Computed values

According to PBEsol, CuGaZn [P4/nmm] (on the lattice of CuGaAl) has a c-axis resistivity–mean free path product of 9.285 10⁻¹⁶ Ω m².
At the r2SCAN level, tetragonal HfCaP [P4/nmm] shows a c-axis resistivity–mean free path product of 281.0 10⁻¹⁶ Ω m².
At the PBEsol level, hexagonal Ti$_{4}$SeS [P-6m2] shows a c-axis resistivity–mean free path product of 197.3 10⁻¹⁶ Ω m², a Hill-averaged Poisson ratio of 0.259, a polycrystalline longitudinal sound velocity of 6.660 km/s, a S-wave velocity of the polycrystalline material of 3.800 km/s and an elastic Debye temperature θ$_{D}$ of 496.7 K.
At the PBEsol level, tetragonal Cu$_{2}$MgB$_{2}$ [I4/mmm] shows a c-axis resistivity–mean free path product of 9.518 10⁻¹⁶ Ω m², a Hill-averaged Poisson ratio of 0.316, a polycrystalline longitudinal sound velocity of 6.631 km/s, a S-wave velocity of the polycrystalline material of 3.443 km/s and an elastic Debye temperature θ$_{D}$ of 525.2 K.
According to r2SCAN, IrNiSi4 [R-3m] has a c-axis resistivity–mean free path product of 19.48 10⁻¹⁶ Ω m².
According to r2SCAN, ZrNiCuSi2 [I-4m2] has a c-axis resistivity–mean free path product of 17.84 10⁻¹⁶ Ω m².
According to r2SCAN, La3SeS2 [P-3m1] (on the lattice of Y3SeS2) has a c-axis resistivity–mean free path product of 12.31 10⁻¹⁶ Ω m².
According to r2SCAN, tetragonal CuRhTiSi$_{2}$ [I-4m2] has a c-axis resistivity–mean free path product of 21.24 10⁻¹⁶ Ω m².